Computed values

* Fe2PtNi9 (P4/mmm, #123): EAM (force field) modulus of rigidity (Hill average) 70.68 GPa, modulus of elasticity (Hill average) 187.0 GPa, C11 228.0 GPa, C12 150.0 GPa, C13 154.3 GPa, C33 211.3 GPa